First-principles data

K4AuBr2Cl [P2/m]; LDA; volume of the conventional unit cell: 246.8 Å³; number of formula units Z: 1
Ne [Im-3m, #229]; SevenNet-0+D3(BJ) (machine-learned potential); volume of the conventional unit cell: 41.48 Å³; number of atoms in the cell: 2
CaCu3Ge4O12 [Im-3, #204]; r2SCAN+U; volume of the conventional unit cell: 376.4 Å³; number of formula units Z: 2
Ba2LuBeO3(BO3) [Cm, #8]; r2SCAN; volume of the conventional unit cell: 302.9 Å³; number of atoms in the cell: 22; volume per atom: 13.77 Å³
LiSrP [P-6m2, #187]; r2SCAN; volume of the conventional unit cell: 67.49 Å³; number of atoms in the cell: 3; volume per atom: 22.50 Å³
TaTiW4Re8 [Amm2, #38]; MACE-MPA-0 (machine-learned potential); volume of the conventional unit cell (Z = 2): 433.1 Å³
ordered In0.75Al0.25Bi [P-4m2, #115]; r2SCAN+D4+SOC; volume of the conventional unit cell: 294.5 Å³; number of atoms in the cell: 8
Al4N3Sb [Pmm2, #25]; PET-MAD-S 1.6 (machine-learned potential); volume of the conventional unit cell (Z = 1): 106.5 Å³